First-principles data

[r²SCAN] SrIrIn4 (Pmma), (100) surface, ending in half a plane of In over In and SrIrIn: work function = 4.05 eV
[r2SCAN+U] InNpBr4 (C2/c): field gradient Vzz (In) = -1.76 ×10²¹ V/m², field gradient's asymmetry (In) = 0.36, quadrupole coupling size (In) = 32.8 MHz, highest NQR line (In) = 5.41 MHz
[r2SCAN+rVV10 with HSE06 band edges] Al4Sb3As (P-43m), As_Sb center, under the most favorable growth conditions for the defect: formation energy with Fermi level at valence band top (charge 0) = 0.04 eV
[r2SCAN and r2SCAN+rVV10] In2SnSe5 (P1) (remark: signs depend on the cell's orientation): ions' part of the Pockels coefficient (r22) = 3.62 pm/V, ions' part of the Pockels coefficient (r13) = 3.10 pm/V, ions' part of the Pockels coefficient (r51) = 3.01 pm/V, ions' part of the Pockels coefficient (r32) = -2.31 pm/V, ions' part of the Pockels coefficient (r31) = -1.15 pm/V, ions' part of the Pockels coefficient (r43) = -1.33 pm/V
[rev-vdW-DF2] Zr3S3Se2Te (P3m1), -0.8% biaxial strain in the (0001) plane: volume = 24.1 Å³ per atom
[r2SCAN+rVV10] Cs2P2Se6 (Immm), at 300 K: frequency below which heat is carried in 100 nm grains (50%) = 29 cm-1, frequency below which heat is carried in 100 nm grains (90%) = 393 cm-1
[HISS] CdZn2S2Te (P3m1), (11-20) surface, 4.1 Å film: calculated smallest direct gap = 3.650 eV
[r2SCAN with HSE06 band edges] zircon-type ScVO4, vanadium antisite on the Sc site (remark: further charges may be stable): zero phonon line (hole capture at charge 0) = 2.25 eV, relaxation energy (hole capture at charge 0) = 0.67 eV, mean phonon energy (hole capture at charge 0) = 92 meV, emission peak if radiative (hole capture at charge 0) = 1.58 eV, emission width at 300 K (hole capture at charge 0) = 0.60 eV
[r²SCAN] FeMoN2 (P63/mmc), (10-13) surface: surface energy = 2.24 J/m²
[r2SCAN, against HSE06's band edges] BaTa2O6 (P-31m), V_Ba center: defect's donor level, below the conduction-band bottom = 4.72 eV
[r2SCAN+rVV10] 1L-SnS contacted by Sb (0001): unrelaxed work of separation = 0.338 J/m², spacing = 3.19 Å, work function of the contact = 4.25 eV, change of vacuum level on adding the sheet = -0.0890 eV
[r²SCAN] BaAs2O6 (C2/c): strongest infrared line = 547 cm-1, strongest infrared line's intensity = 706 km/mol, total infrared intensity = 4932 km/mol, highest polar longitudinal frequency = 957 cm-1
[r2SCAN + spin-orbit coupling] CuCd2GaS4 (Cm) (remark: The undoped crystal's own electrons and holes change the coefficient by 10 μV/K or more up to 10¹⁸ per cm³ at 300 K, up to 10¹⁹ at 600 K and up to 10²⁰ at 900 K, and the second set's often at heavier doping and lower temperature too. Those values, of which some even have their sign reversed, hang on the gap, and on giving electrons and holes the same relaxation time. r2SCAN usually makes a gap too narrow. HSE06 gives these bands a gap of 1.13 eV): undoped Seebeck coefficient with scattering by density of states (300 K) = -422 μV/K, undoped Seebeck coefficient with scattering by density of states (600 K) = -205 μV/K, undoped Seebeck coefficient with scattering by density of states (900 K) = -142 μV/K
[r2SCAN+rVV10] PbO2 (Pnma): formation energy = -0.97 eV per atom [expt.: PbO2 (β, P42/mnm): formation enthalpy = -66.12 kcal/mol, or -0.9557 eV/atom (298 K)]
[AM05] In3Ga2As5 (R3m), +3% isotropic strain within the (0001) plane (remark: doubtful: the gap is so narrow that the bands may be crossed or inverted): calculated band gap = 0.11 eV
[r2SCAN+rVV10] Sr(OH)Cl·2H2O (P4/nmm): electron mass (in the ab plane) = 0.46 m_e, electron mass (along c) = 0.51 m_e
[r2SCAN shifted to the HSE06 gap] BaCuP (P213): refractive index at long wavelengths = 3.43, electronic permittivity = 11.7, refractive index at 589 nm = 3.34, onset of direct absorption at 1 per μm = 1.74 eV, calculated onset above band gap = 0.24 eV, onset of direct absorption at 10 per μm = 1.77 eV
[PBEsol+DMFT at 600 K with a fixed double counting] Li2NiN (P-3m1), double counting: fixed, bands: pbesol, kelvin: 600: magnetic ions' share of the states at the poorer edge of the gap by DMFT, taken as 0 if there is no gap or a wide band sets it = 0.00 %
[GGA-PBEsol] Cs4ZnP2 (R-3m), -1.6% isotropic strain within the (0001) plane (remark: without LO-TO splitting): highest zone-center phonon frequency = 409 cm⁻¹
[r²SCAN] 1T-TaSe2, wavelength: 633, thickness: 10: least plasma energy over polarisations = 3.09 eV, ratio of the second-greatest to the greatest of the three principal plasma energies = 1, reflectance at 633 nm = 50 %, plasmonic quality −ε1/ε2 at 633 nm = 0.34, lightness L* = 70, redness a* = 4
[r²SCAN] Ta3B4 (Immm): rms displacement along one axis at 0 K (Ta) = 0.024 Å, rms displacement along one axis at 0 K (B) = 0.052 Å
[r2SCAN+rVV10] C14H13BrClN3O3 (P-1): hole mass (at 3° from [01−1]) = 4.5 m_e, hole mass (at 5° from a) = 9.0 m_e, hole mass (at 23° from [011]) = 29 m_e
[r²SCAN] Fr2RbSiF7 (Cmmm): field gradient Vzz (Rb) = 1.15 ×10²¹ V/m², field gradient's asymmetry (Rb) = 0.39, quadrupole coupling size (Rb) = 3.72 MHz, highest NQR line (Rb) = 1.91 MHz
[r2SCAN+rVV10] R-3m Bi4Se3(0001) on R-3m PdCoO2(0001): work of separation = 2.45 J/m², shortest distance across = 2.39 Å, contact potential = 0.54 eV